Calculated properties

r2SCAN+U gives triclinic Fe$_{3}$LiO$_{4}$ in P$\bar{1}$ a formation energy of -1.67 eV/atom. DFT-PBE predicts that tetragonal La$_{4}$Pd$_{3}$Sb$_{8}$ in P$\bar{4}$2m has a volume of 27.4 Å³/atom. DFT-r2SCAN gives monoclinic Al$_{2}$Ba$_{2}$O$_{7}$Th in C2/c a formation energy of -3.42 eV/atom. DFT-r2SCAN gives Eu2LuBe2Si4 in Amm2 a shear modulus of 71 GPa and a Young's modulus of 164 GPa. rev-vdW-DF2 predicts that orthorhombic ClGaSe in Pnnm has a magnetic moment of 0.00 μB/atom. DFT-r2SCAN predicts that hexagonal silver(I) iodide in P6$_{3}$/mmc has a formation energy of -0.26 eV/atom. As measured, AgI (phase not stated) has a formation enthalpy of -62.3 kJ/mol (298 K). GFN1-xTB (tight binding) predicts that orthorhombic GeSi in Pmma has a volume of 23.1 Å³/atom. DFT-HSE06 predicts that KLiTe in P4/nmm (+1% uniaxial strain along [001]) has a calculated smallest direct gap of 3.224 eV. r2SCAN+rVV10, from the optical spectrum predicts that tetragonal Bi$_{5}$Cd$_{2}$Li$_{5}$ in P4mm has a plasma energy of the free electrons of 7.44 eV. DFT-r2SCAN gives rhombohedral AcO$_{3}$Sc in R$\bar{3}$c an electronic permittivity by r2SCAN of 4.54. r2SCAN+rVV10 predicts that trigonal B$_{4}$P$_{3}$TiV$_{4}$ in P3m1 has a volume of 10.5 Å³/atom. DFT-PBEsol predicts that tetragonal HgPb$_{2}$ in I4/mmm has a logarithmic mean energy of the phonons that couple of 4.4 meV, a London penetration depth without defects of 36 nm, a coherence length without defects of 233 nm, a spread of the superconducting gap over the Fermi surface of 30 %, a product of λ and the phonons' mean square energy of 33 meV² and a depairing current density without defects of 34 MA/cm².